Sr2FeSbO6 [I4/m], (100) surface, ending in 2 O over Sr2FeSbO2, from the bulk band edges
functional: HSE06
surface ionisation energy: 7.2 eV